Calculated properties

## CoNi9Ti2 [P4/mmm]
r²SCAN results
interband ε2 (0.5 eV): 47
interband ε2 (0.75 eV): 39
interband ε2 (1 eV): 56
interband ε2 (1.25 eV): 55
interband ε2 (1.5 eV): 59
interband ε2 (2 eV): 35

## AgPd6Pt [P4/mmm]
r²SCAN results
interband ε2 (3 eV): 10
interband ε2 (5 eV): 4.8

## ZrNb2P [Cmcm]
r²SCAN results
interband ε2 (3 eV): 17
interband ε2 (5 eV): 12

## Co2MoZn [P4/mmm]
r²SCAN results
interband ε2 (0.5 eV): 40
interband ε2 (0.75 eV): 29
interband ε2 (1 eV): 39
interband ε2 (1.25 eV): 34
interband ε2 (1.5 eV): 26
interband ε2 (2 eV): 29

## GaPt6Sn [I-42m]
r²SCAN results
interband ε2 (3 eV): 17
interband ε2 (5 eV): 7.6

## BHfInTi2 [P4/mmm]
r²SCAN results
interband ε2 (3 eV): 16
interband ε2 (5 eV): 11

## AuCuMg3PdY3 [P-6]
r²SCAN results
interband ε2 (0.5 eV): 88
interband ε2 (0.75 eV): 58
interband ε2 (1 eV): 31
interband ε2 (1.25 eV): 22
interband ε2 (1.5 eV): 18
interband ε2 (2 eV): 16

## YPd2Cu [I4/mmm]
r²SCAN results
interband ε2 (0.5 eV): 2.5
interband ε2 (0.75 eV): 12
interband ε2 (1 eV): 19
interband ε2 (1.25 eV): 23
interband ε2 (1.5 eV): 17
interband ε2 (2 eV): 16

## AuBiMg4 [Pmc2_1]
r²SCAN results
interband ε2 (0.5 eV): 51
interband ε2 (0.75 eV): 32
interband ε2 (1 eV): 35
interband ε2 (1.25 eV): 32
interband ε2 (1.5 eV): 26
interband ε2 (2 eV): 28

## In3Y2Zn [P6_3/mmc]
r²SCAN results
interband ε2 (0.5 eV): 48
interband ε2 (0.75 eV): 30
interband ε2 (1 eV): 25
interband ε2 (1.25 eV): 25
interband ε2 (1.5 eV): 24
interband ε2 (2 eV): 22

## Cu2ScZn [Fm-3m]
r²SCAN results
interband ε2 (3 eV): 8.1
interband ε2 (5 eV): 10

## Au2Bi2In [P6_3/mmc]
r²SCAN+rVV10 results
interband ε2 (0.5 eV): 95
interband ε2 (0.75 eV): 49
interband ε2 (1 eV): 42
interband ε2 (1.25 eV): 46
interband ε2 (1.5 eV): 37
interband ε2 (2 eV): 20

## TiV3Zn2C2 [P3m1]
r²SCAN results
interband ε2 (0.5 eV): 48
interband ε2 (0.75 eV): 44
interband ε2 (1 eV): 36
interband ε2 (1.25 eV): 30
interband ε2 (1.5 eV): 25
interband ε2 (2 eV): 22

## Cu8Ge2Zn [Immm]
r²SCAN results
interband ε2 (0.5 eV): 104
interband ε2 (0.75 eV): 56
interband ε2 (1 eV): 46
interband ε2 (1.25 eV): 27
interband ε2 (1.5 eV): 15
interband ε2 (2 eV): 7.2

## Al2Co3Mo [P4/mmm]
r²SCAN results
interband ε2 (0.5 eV): 37
interband ε2 (0.75 eV): 38
interband ε2 (1 eV): 35
interband ε2 (1.25 eV): 26
interband ε2 (1.5 eV): 28
interband ε2 (2 eV): 20

## DyPbPd [P-62m]
r²SCAN results
interband ε2 (3 eV): 19
interband ε2 (5 eV): 8.3

## NiPtRh2 [I-4m2]
r²SCAN results
interband ε2 (3 eV): 14
interband ε2 (5 eV): 4.8

## MoTa3W2 [P4/mmm]
r²SCAN results
interband ε2 (3 eV): 18
interband ε2 (5 eV): 21

## AuGa [Cmcm]
r²SCAN results
interband ε2 (0.5 eV): 25
interband ε2 (0.75 eV): 29
interband ε2 (1 eV): 27
interband ε2 (1.25 eV): 25
interband ε2 (1.5 eV): 22
interband ε2 (2 eV): 21

## Ca3Ge4Ir4 [I-43m]
r²SCAN results
interband ε2 (0.5 eV): 90
interband ε2 (0.75 eV): 30
interband ε2 (1 eV): 13
interband ε2 (1.25 eV): 23
interband ε2 (1.5 eV): 17
interband ε2 (2 eV): 10

## AuGa2Pd [P2_1/m]
r²SCAN results
interband ε2 (0.5 eV): 60
interband ε2 (0.75 eV): 39
interband ε2 (1 eV): 31
interband ε2 (1.25 eV): 23
interband ε2 (1.5 eV): 27
interband ε2 (2 eV): 28

## Ra4AsBr4 [C2/m]
r²SCAN+rVV10 results
interband ε2 (0.5 eV): 1.3
interband ε2 (0.75 eV): 2.0
interband ε2 (1 eV): 1.0
interband ε2 (1.25 eV): 1.8
interband ε2 (1.5 eV): 1.6
interband ε2 (2 eV): 0.54

## AuTiV2 [P4_2/mmc]
r²SCAN results
interband ε2 (0.5 eV): 90
interband ε2 (0.75 eV): 64
interband ε2 (1 eV): 48
interband ε2 (1.25 eV): 40
interband ε2 (1.5 eV): 33
interband ε2 (2 eV): 27

## BaIn6Ir4 [I-42m]
r²SCAN results
interband ε2 (0.5 eV): 75
interband ε2 (0.75 eV): 43
interband ε2 (1 eV): 23
interband ε2 (1.25 eV): 21
interband ε2 (1.5 eV): 19
interband ε2 (2 eV): 12

## Ca2PtZn [P4/mmm]
r²SCAN results
interband ε2 (0.5 eV): 16
interband ε2 (0.75 eV): 13
interband ε2 (1 eV): 14
interband ε2 (1.25 eV): 36
interband ε2 (1.5 eV): 22
interband ε2 (2 eV): 9.9

## Bi4La5Sn [I4/m]
r²SCAN+rVV10 results
interband ε2 (3 eV): 11
interband ε2 (5 eV): 9.8

## As3O2Sr6 [I4/mmm]
r²SCAN+rVV10 results
interband ε2 (0.5 eV): 19
interband ε2 (0.75 eV): 3.6
interband ε2 (1 eV): 5.2
interband ε2 (1.25 eV): 1.3
interband ε2 (1.5 eV): 0.44
interband ε2 (2 eV): 0.83

## Co6FeGe [P-6m2]
r²SCAN results
interband ε2 (3 eV): 14
interband ε2 (5 eV): 6.3

## CaGa5Pd [P4/mmm]
r²SCAN results
interband ε2 (3 eV): 13
interband ε2 (5 eV): 5.4

## InYZn [Imm2]
r²SCAN results
interband ε2 (3 eV): 15
interband ε2 (5 eV): 7.3

## Y5Ir3 [P63/mcm]
r²SCAN results
interband ε2 (3 eV): 15
interband ε2 (5 eV): 6.4

## Pt2Rh [Cmcm]
r²SCAN results
interband ε2 (0.5 eV): 128
interband ε2 (0.75 eV): 85
interband ε2 (1 eV): 59
interband ε2 (1.25 eV): 46
interband ε2 (1.5 eV): 37
interband ε2 (2 eV): 26